Calculated properties

[HSE06] BaMnO4B (space group Pnma, no. 62): size of the largest magnetic moment inside any manganese atomic sphere = 3.28 μB
[HSE06] Fe2ScO5B (space group Pbam, no. 55): size of the largest magnetic moment inside any iron atomic sphere = 3.51 μB, size of the largest magnetic moment inside any oxygen atomic sphere = 0.12 μB
[HSE06] BaNi3S3 (space group P63/m): size of the largest magnetic moment inside any nickel atomic sphere = 0.92 μB
[HSE06] TlHg2UF6 (space group Fm-3m): size of the largest magnetic moment inside any uranium atomic sphere = 0.86 μB
[HSE06] FeCuI2Br2 (space group P1, no. 1): size of the largest magnetic moment inside any iron atomic sphere = 3.86 μB, size of the largest magnetic moment inside any iodine atomic sphere = 0.12 μB, size of the largest magnetic moment inside any bromine atomic sphere = 0.11 μB
[HSE06] Cu2AgTl2F7 (space group I4/mmm, no. 139): size of the largest magnetic moment inside any copper atomic sphere = 0.83 μB
[HSE06] CrI2Cl (space group C2/m, no. 12): size of the largest magnetic moment inside any chromium atomic sphere = 2.93 μB
[HSE06] IrPdKO6 (space group P312, no. 149): size of the largest magnetic moment inside any iridium atomic sphere = 0.69 μB, size of the largest magnetic moment inside any oxygen atomic sphere = 0.26 μB
[HSE06] UCs2Br2Cl4 (space group I4/mmm, no. 139): size of the largest magnetic moment inside any uranium atomic sphere = 1.86 μB
[HSE06] K2Cu5(OH)4Cl8·2H2O (space group Pc, no. 7): size of the largest magnetic moment inside any copper atomic sphere = 0.75 μB
[HSE06] CaSrF5 (space group P4/mmm, no. 123): size of the largest magnetic moment inside any fluorine atomic sphere = 0.75 μB
[HSE06] UCeBa2O6 (space group C2/m, no. 12): size of the largest magnetic moment inside any cerium atomic sphere = 0.94 μB, size of the largest magnetic moment inside any uranium atomic sphere = 0.89 μB